compound & space group & functional & result \\
\hline
rhombohedral Zn$_{15}$Rh$_2$Sr$_2$ & R-3m & r²SCAN & energy above hull 59 meV/atom; cohesive energy 2.18 eV/atom; states at Fermi level 0.38 per eV per atom; unenhanced Sommerfeld coefficient 16.9 mJ/(mol K²); density 7.30 g/cm³ \\
tetragonal GaRuSc$_2$ & P4/mmm & r²SCAN & energy above hull 0.0 meV/atom; cohesive energy 5.00 eV/atom; states at Fermi level 0.38 per eV per atom; unenhanced Sommerfeld coefficient 3.64 mJ/(mol K²); density 6.17 g/cm³ \\
tetragonal Ga$_2$Pd$_9$Zr & P4/mmm & r²SCAN & energy above hull 23 meV/atom; cohesive energy 4.63 eV/atom; states at Fermi level 0.54 per eV per atom; unenhanced Sommerfeld coefficient 15.1 mJ/(mol K²); density 10.87 g/cm³ \\
hexagonal AgMg$_3$Ba & P6$_3$/mmc & r²SCAN & energy above hull 105 meV/atom; cohesive energy 2.07 eV/atom; states at Fermi level 0.80 per eV per atom; unenhanced Sommerfeld coefficient 9.35 mJ/(mol K²); density 3.73 g/cm³ \\
La2Au3SnGe4 & P-4m2 & r²SCAN & energy above hull 100 meV/atom; cohesive energy 4.21 eV/atom; states at Fermi level 0.38 per eV per atom; unenhanced Sommerfeld coefficient 8.9 mJ/(mol K²); density 9.59 g/cm³; formation energy with spin-orbit coupling -0.540 eV/atom \\
BaTe$_{2}$Y & R3m, rhombohedral & r2SCAN+rVV10 & energy above hull 74 meV/atom; cohesive energy 4.67 eV/atom; states at Fermi level 0.67 per eV per atom; unenhanced Sommerfeld coefficient 6.32 mJ/(mol K²); density 5.72 g/cm³; formation energy with spin-orbit coupling -1.764 eV/atom \\
rhombohedral Al$_{12}$CrMg$_{16}$ & R3m & r²SCAN & energy above hull 37 meV/atom; cohesive energy 2.56 eV/atom; states at Fermi level 0.32 per eV per atom; unenhanced Sommerfeld coefficient 21.8 mJ/(mol K²); density 2.25 g/cm³ \\
cubic GaAuAgCu & F-43m & r²SCAN & energy above hull 89 meV/atom; cohesive energy 3.29 eV/atom; states at Fermi level 0.26 per eV per atom; unenhanced Sommerfeld coefficient 2.48 mJ/(mol K²); density 11.89 g/cm³; formation energy with spin-orbit coupling -0.046 eV/atom \\
orthorhombic FeMnGe & Pmmn & r²SCAN & energy above hull 0.0 meV/atom; cohesive energy 4.09 eV/atom; states at Fermi level 0.31 per eV per atom; unenhanced Sommerfeld coefficient 2.19 mJ/(mol K²); density 7.37 g/cm³ \\
MgZr6Fe2 & Immm & r²SCAN & energy above hull 147 meV/atom; cohesive energy 4.94 eV/atom; states at Fermi level 0.82 per eV per atom; unenhanced Sommerfeld coefficient 17.46 mJ/(mol K²); density 6.15 g/cm³ \\
hexagonal Co$_6$HfAs$_4$ & P-6m2 & r²SCAN & energy above hull 75 meV/atom; cohesive energy 4.46 eV/atom; states at Fermi level 0.32 per eV per atom; unenhanced Sommerfeld coefficient 8.4 mJ/(mol K²); density 9.71 g/cm³; formation energy with spin-orbit coupling -0.260 eV/atom \\
orthorhombic Sn$_5$Pt$_3$La$_2$ & Cmc2$_1$ & r²SCAN & energy above hull 30 meV/atom; cohesive energy 4.99 eV/atom; states at Fermi level 0.23 per eV per atom; unenhanced Sommerfeld coefficient 5.5 mJ/(mol K²); density 10.49 g/cm³; formation energy with spin-orbit coupling -0.857 eV/atom \\